DFT results

When K4Pr2Se3S4 (space group P2) is calculated with DD-r²SCANH (remark: 4f levels left out), the computed E_gap is 2.18 eV.